DFT results

At the r2SCAN+rVV10 level, Ba<sub>2</sub>(CN<sub>2</sub>)ICl in Cm, No. 8 shows a ⟨V<sub>Bader</sub>⟩(Ba) of 27.6 Å3, a ⟨V<sub>Bader</sub>⟩(C) of 7.5 Å3, a ⟨V<sub>Bader</sub>⟩(N) of 19.4 Å3, a ⟨V<sub>Bader</sub>⟩(I) of 55.8 Å3 and a ⟨V<sub>Bader</sub>⟩(Cl) of 36.4 Å3. According to DFT (r2SCAN), BaNi<sub>2</sub>P<sub>3</sub> in Cmcm, No. 63 has a ⟨V<sub>Bader</sub>⟩(Ba) of 25.9 Å3, a ⟨V<sub>Bader</sub>⟩(Ni) of 12.7 Å3 and a ⟨V<sub>Bader</sub>⟩(P) of 21.7 Å3. According to DFT (r2SCAN), La<sub>3</sub>Y<sub>2</sub>Rh<sub>2</sub> in C2/m, No. 12 has a ⟨V<sub>Bader</sub>⟩(La) of 29.1 Å3, a ⟨V<sub>Bader</sub>⟩(Y) of 23.8 Å3 and a ⟨V<sub>Bader</sub>⟩(Rh) of 34.2 Å3. According to DFT (r2SCAN), CaRhIn in P-62m has a ⟨V<sub>Bader</sub>⟩(Ca) of 13.7 Å3, a ⟨V<sub>Bader</sub>⟩(Rh) of 27.7 Å3 and a ⟨V<sub>Bader</sub>⟩(In) of 23.3 Å3. At the DFT (r2SCAN) level, La<sub>2</sub>Th in I4/mmm, No. 139 shows a ⟨V<sub>Bader</sub>⟩(La) of 33.7 Å3 and a ⟨V<sub>Bader</sub>⟩(Th) of 38.6 Å3. At the DFT (r2SCAN) level, Ca<sub>2</sub>Au<sub>4</sub>SnGe<sub>3</sub> in P-4m2, No. 115 shows a ⟨V<sub>Bader</sub>⟩(Ca) of 14.7 Å3, a ⟨V<sub>Bader</sub>⟩(Au) of 25.9 Å3, a ⟨V<sub>Bader</sub>⟩(Sn) of 22.6 Å3 and a ⟨V<sub>Bader</sub>⟩(Ge) of 19.4 Å3. At the DFT (r2SCAN) level, Sr<sub>2</sub>Au<sub>3</sub>Al<sub>4</sub>Ge in P-4m2, No. 115 shows a ⟨V<sub>Bader</sub>⟩(Sr) of 18.7 Å3, a ⟨V<sub>Bader</sub>⟩(Au) of 35.2 Å3, a ⟨V<sub>Bader</sub>⟩(Al) of 10.4 Å3 and a ⟨V<sub>Bader</sub>⟩(Ge) of 27.3 Å3. According to DFT (r2SCAN), Sr<sub>5</sub>Si<sub>7</sub> in P-62m, No. 189 has a ⟨V<sub>Bader</sub>⟩(Sr) of 20.6 Å3 and a ⟨V<sub>Bader</sub>⟩(Si) of 28.9 Å3. At the r2SCAN+rVV10 level, CsLaCdSe<sub>3</sub> in Cmcm, No. 63 shows a ⟨V<sub>Bader</sub>⟩(Cs) of 39.0 Å3, a ⟨V<sub>Bader</sub>⟩(La) of 21.9 Å3, a ⟨V<sub>Bader</sub>⟩(Cd) of 20.8 Å3 and a ⟨V<sub>Bader</sub>⟩(Se) of 39.5 Å3. According to DFT (r2SCAN), Mg8IrZn2 in Imm2 has a ⟨V<sub>Bader</sub>⟩(Mg) of 8.1 Å3, a ⟨V<sub>Bader</sub>⟩(Ir) of 56.6 Å3 and a ⟨V<sub>Bader</sub>⟩(Zn) of 45.4 Å3. At the DFT (r2SCAN) level, Ti<sub>4</sub>Nb<sub>2</sub>Ge<sub>3</sub>N<sub>3</sub> in C2/c, No. 15 shows a ⟨V<sub>Bader</sub>⟩(Ti) of 9.2 Å3, a ⟨V<sub>Bader</sub>⟩(Nb) of 13.6 Å3, a ⟨V<sub>Bader</sub>⟩(Ge) of 20.7 Å3 and a ⟨V<sub>Bader</sub>⟩(N) of 11.0 Å3. According to r2SCAN+rVV10, Au<sub>2</sub>AlTe<sub>3</sub> in Cc, No. 9 has a ⟨V<sub>Bader</sub>⟩(Au) of 28.3 Å3, a ⟨V<sub>Bader</sub>⟩(Al) of 9.2 Å3 and a ⟨V<sub>Bader</sub>⟩(Te) of 37.2 Å3.